Computed values

Ag2In5 [C2/m, No. 12] was studied in PET-OMat-S (machine-learned potential), where its unit cell volume equals 337.1 Å³ and its number of atoms in the cell equals 14.
Mg2Ir3Ge [R-3m, No. 166] was studied in r²SCAN, where its unit cell volume (hexagonal axes, Z = 3) equals 288.9 Å³.
Ga3Al2N4Sb [R3m, No. 160] was studied in r²SCAN, where its cell volume V (hexagonal axes, 30 atoms) equals 424.6 Å³ and its volume per atom equals 14.15 Å³.
MgGaN [P4/nmm, No. 129] was studied in r²SCAN, where its conventional cell volume equals 75.05 Å³, its number of formula units Z equals 2 and its volume per atom equals 12.51 Å³.
Ru7Al3 [C2/m, No. 12] was studied in HSE, where its cell volume (20 atoms) equals 267.7 Å³ and its volume per atom equals 13.38 Å³.
Hg4Te3S [P-43m, No. 215] was studied in r2SCAN+rVV10, where its unit-cell volume equals 258.5 Å³, its number of formula units Z equals 1 and its volume per atom equals 32.31 Å³.
Within r²SCAN, La6Sn2CN [Fm-3m, No. 225] is found to have a volume of the conventional unit cell of 1102 Å³ and a number of atoms in the cell of 40.
Within GGA-PBE, Zr2F7 [P21/m] is found to have a conventional cell volume (Z = 2) of 269.8 Å³.
In3P4H3 [P63mc, No. 186] was studied in HSE, where its volume of the unit cell (20 atoms) equals 422.8 Å³.
Within r2SCAN+SOC, SrAg2Zn [R-3m, No. 166] is found to have a cell volume (hexagonal axes, Z = 3) of 290.8 Å³.
Within LDA, rutile (TiO2) is found to have a conventional cell volume of 60.55 Å³ and a number of formula units Z of 2.
MnSnTeO6 [P321] was studied in r2SCAN+U, where its volume of the unit cell (Z = 3) equals 324.5 Å³ and its volume per atom equals 12.02 Å³.
TaMo7 [Im-3m, No. 229] was studied in EAM (force field), where its unit cell volume equals 253.6 Å³, its number of atoms in the cell equals 16 and its volume per atom equals 15.85 Å³.
Within r²SCAN, NaCaAsO4 [Pnma, No. 62] is found to have a volume of the conventional unit cell (28 atoms) of 397.6 Å³.
Within GGA-PBEsol, Co4Ag3Al [Cm, No. 8] is found to have a unit cell volume of 210.6 Å³ and a number of formula units Z of 2.
Within r²SCAN, WPt2Al4 [C2/m, No. 12] is found to have a volume of the conventional unit cell (14 atoms) of 218.7 Å³.
Within HISS, ZnGe [Cm] is found to have a volume of the unit cell (Z = 4) of 158.9 Å³ and a volume per atom of 19.86 Å³.
Within GGA-PBE, tetragonal LaNbO4 is found to have a cell volume V (24 atoms) of 346.6 Å³.
RbCdSbCl6 [P312, No. 149] was studied in GGA-PBEsol, where its volume of the unit cell (Z = 1) equals 290.6 Å³.
Within HSE, AgMg2F5 [Cmcm, No. 63] is found to have a unit cell volume of 406.1 Å³ and a number of atoms in the cell of 32.
Si2CGe [P3m1] was studied in MS1, where its conventional cell volume equals 183.1 Å³ and its number of formula units Z equals 3.
Cs2CoO3 [C2/m, No. 12] was studied in r2SCAN+rVV10, where its unit-cell volume (Z = 4) equals 514.3 Å³.
Within r2SCAN+rVV10, Ra2BiI [Amm2, No. 38] is found to have a unit-cell volume of 363.7 Å³ and a number of formula units Z of 2.
Within r2SCAN+rVV10, Cu2HgI3Cl [Cm] is found to have a volume of the conventional unit cell of 424.3 Å³ and a number of atoms in the cell of 14.